Simulation summary

Calculations on a W-for-Mo substitution in Ta2MoPd (space group P4/mmm, #123) (1 out of 8) with PBEsol yield a ΔE_sub of 0.23 eV. Calculations on a Sb-for-Pd substitution in L12 Pd3Sn (1 out of 24) with LDA (remark: doubtful: it includes the strain energy of another functional's geometry) yield a ΔE_sub of 1.38 eV. Calculations on a Cd-for-Ti substitution in B11 TiAg (1 out of 16) with vdW-DF2 (remark: doubtful: it includes the strain energy of another functional's geometry) yield a ΔE_sub of 0.92 eV. Calculations on Cu substituting for Pt (next to 2 Mo, 6 Ni and 4 Pt) in MoPt6Ni5 (space group Cmmm) (1 in 18) with r²SCAN (remark: doubtful) yield a ΔE_sub of 0.36 eV. With WC, we obtain for a Fe-for-Co substitution in ScCoSn4 (space group Fmmm, #69) (1 out of 4) (remark: doubtful: it includes the strain energy of another functional's geometry) a ΔE_sub of 0.33 eV. Calculations on Sc substituting for Zr in a sheet of Hf2ZrS4Se2 (1 in 4) with r2SCAN+rVV10 (remark: doubtful: it includes the strain energy of another functional's geometry) yield a ΔE_sub of 0.46 eV. With HSE06, we obtain for Sn substituting for V in Mg3V2O8 (space group R-3m) (1 in 4) (remark: doubtful: it includes the strain energy of another functional's geometry) a ΔE_sub of 6.66 eV. Calculations on a Si-for-Ga substitution (site 5 of 6) in Ga6NP3As2 (space group Pm, #6) (1 out of 12) with SevenNet-0 (machine-learned potential) yield a ΔE_sub of -0.29 eV. With r²SCAN, we obtain for Rb substituting for Ba (5-fold site) in Ba2YO3F (space group P4/nmm) (1 in 8) a ΔE_sub of 4.33 eV. Calculations on a Cl-for-B substitution in Ta3B2 (space group P4/mbm, #127) (1 out of 12) with r2SCAN+SOC (remark: doubtful: it includes the strain energy of another functional's geometry) yield a ΔE_sub of 3.97 eV. With r²SCAN, we obtain for a Ge-for-Si substitution in Ba2PtSi (space group Amm2, #38) (1 out of 8) a ΔE_sub of -0.15 eV. With PBEsol, we obtain for Mg substituting for Bi in Na2YBiTe4 (space group P2/m) (1 in 4) a ΔE_sub of -0.42 eV. With r2SCAN+SOC, we obtain for As substituting for Se (site 2 of 2) in Cu2CdSnSSe3 (space group Cm) (1 in 12) (remark: doubtful: it includes the strain energy of another functional's geometry) a ΔE_sub of 1.13 eV. With PBEsol, we obtain for H substituting for O in α-Ga2O3 (space group R-3c) (1 in 24) a ΔE_sub of 5.28 eV. With PBEsol, we obtain for an Al-for-In substitution in wurtzite indium phosphide (space group P63mc, #186) (1 out of 24) a ΔE_sub of -0.67 eV. Calculations on a Bi-for-Te substitution in Hf3S3Se2Te (space group P3m1, #156) (1 out of 4) with r²SCAN (remark: doubtful: it includes the strain energy of another functional's geometry) yield a ΔE_sub of 1.55 eV. With SevenNet-0 (machine-learned potential), we obtain for a Bi-for-Mo substitution in TaWMo2N4 (space group P-3m1, #164) (1 out of 8) a ΔE_sub of 4.17 eV. Calculations on Si substituting for Ga (site 3 of 3) in YCu6Ga6 (space group C2/m) (1 in 12) with PBEsol yield a ΔE_sub of 0.16 eV. Calculations on Zn substituting for Pd in PdNi2Sn (space group P4/mmm) (1 in 8) with optPBE-vdW (remark: doubtful: it includes the strain energy of another functional's geometry) yield a ΔE_sub of 0.29 eV. With r²SCAN, we obtain for a Mn-for-vanadium substitution in cubic FeV2O4 (1 out of 8) a ΔE_sub of 0.97 eV. Calculations on a vanadium-for-Nb substitution in Hf4NbC4 (space group I4/m, #87) (1 out of 4) with optPBE-vdW (remark: doubtful: it includes the strain energy of another functional's geometry) yield a ΔE_sub of 0.59 eV. Calculations on Zn substituting for Cd in Pb2CdSn3S6 (space group P-1) (1 in 4) with PBEsol yield a ΔE_sub of 0.10 eV. With MS1, we obtain for a F-for-O substitution (3-fold site) in K2Li2RhO4 (space group C2/m, #12) (1 out of 16) (remark: doubtful: it includes the strain energy of another functional's geometry) a ΔE_sub of -1.36 eV. With PBEsol, we obtain for Co substituting for Ca in orthorhombic CaTiO3 (space group Pnma) (1 in 8) a ΔE_sub of 6.24 eV.